DFT results

PbSiO3 (Pnma) by PBE => calculated lowest direct bandgap 3.50 eV
niobium(IV) chloride (C2/m) by PBE => calculated lowest direct bandgap 1.12 eV
LiZrPtGa (F-43m) by HSE06 => calculated lowest direct bandgap 2.35 eV
KAuTl4Se2 (I4/mcm) by HSE06 => calculated lowest direct bandgap 0.35 eV
barium hexafluoropalladate(IV) (R-3m) by HSE06 => calculated lowest direct bandgap 4.36 eV
Tl2I4O3 (Cm), nonmagnetic calculation by r²SCAN+rVV10 => calculated lowest direct bandgap 1.86 eV
lithium scandium titanium oxide (LiScTiO4) (Pmc21) by HSE06 => calculated lowest direct bandgap 4.63 eV
RbBaIrH6 (P4/nmm) by HSE06 => calculated lowest direct bandgap 4.44 eV
Se4S5 (C2) by r²SCAN+rVV10 => calculated lowest direct bandgap 1.72 eV
potassium aurate(III) (Cmcm) by HSE06 => calculated lowest direct bandgap 3.72 eV
LiScS2 (P3m1) by HSE06 => calculated lowest direct bandgap 3.77 eV
Sr2CrWO6 double perovskite (I4/m) by r²SCAN+U => calculated lowest direct bandgap 0.99 eV
pyrite-type ruthenium diselenide by HSE06 => calculated lowest direct bandgap 1.40 eV
sodium zirconium selenide (Na2ZrSe3) (C2/m) by HSE06 => calculated lowest direct bandgap 2.31 eV, mass per unit volume 4.31 g/cm³
cesium potassium selenide (CsKSe) (P-62m) by HSE06 => calculated lowest direct bandgap 2.67 eV
RhAsTe (P213) by r²SCAN+rVV10 => calculated lowest direct bandgap 1.07 eV
intermetallic CsSn (I-4) by HSE06 => calculated lowest direct bandgap 1.26 eV
LiNbO3-type nickel titanium trioxide by r2SCAN => calculated lowest direct bandgap 2.28 eV
rubidium indium selenide (R-3m) by HSE06 => calculated lowest direct bandgap 2.17 eV
germanium(II) bromide (Pmn21) by HSE06 => calculated lowest direct bandgap 2.57 eV
rocksalt strontium monoselenide (Fm-3m) by HSE06 => calculated lowest direct bandgap 3.74 eV; vs experimental value: smallest direct gap 4.47 eV (NaCl structure, 2 K, at X)
lithium zinc orthosilicate (Pc) by PBE => calculated lowest direct bandgap 4.04 eV
stannous telluride (Cmcm) by HSE06 => calculated lowest direct bandgap 0.86 eV; vs experimental value: SnTe (NaCl type, Fm-3m): band gap 0.18 eV (at L)
CuTe2I (C2221) by HSE06 => calculated lowest direct bandgap 1.82 eV; vs experimental value: CuTe2I (P21/c): optical gap 1.2 eV (single crystal, 298 K, spectral reflectance)